First-principles data

Calculations on LaNiSi (space group I41md) with MS1 yield a density of electronic states g(E) within roughly 0.2 eV on either side of the Fermi level of 0.746 states/eV per atom.
With r2SCAN meta-GGA, we obtain for RuAl2 (space group I4/mmm) a net magnetization of 0.00 Bohr magnetons per atom.
Calculations on NaPb2ScCl8 (space group P2/m, #10) with r2SCAN+rVV10 shifted to the HSE06 gap yield a RI (long-wavelength limit) of 1.90, a high-frequency dielectric constant of 3.62, a refractive index at a wavelength of 589 nm of 1.96, a static electronic birefringence of 0.014, a double refraction for 589 nm light of 0.012 and a V-number of 23.
Calculations on Ba2ScMoO6 (space group I4/mmm, #139) with r2SCAN+U yield a Curie–Weiss temperature of -96 K.
With r2SCAN+rVV10, we obtain for WMo2Se4S2 (space group P3m1) a mean Bader effective charge QB of W of 1.48 e, a mean Bader effective charge QB of Mo of 1.04 e, a mean Bader effective charge QB of Se of -0.52 e and a mean Bader effective charge QB of S of -0.75 e.
Calculations on MgSn5O6 (space group P4mm, #99) with r2SCAN+D3(BJ) yield a hole effective mass (harmonic mean over directions) of 1.346 m₀.
With r2SCAN meta-GGA, we obtain for VMnNi2 (space group P4/mmm, #123) a shear modulus μ of 102 GPa, an elastic modulus (E) of 254 GPa, a ν of 0.25, a theoretical density of 7.93 g/cc, a bulk modulus of 168 GPa and a Ranganathan–Ostoja-Starzewski anisotropy index of 1.4.
Calculations on Mg4B6O13 (space group I-43m) with r2SCAN meta-GGA yield a ΔE_hull of 19 meV per atom, a cohesive energy Ec of 6.29 eV/atom and a theoretical density of 2.94 g/cc.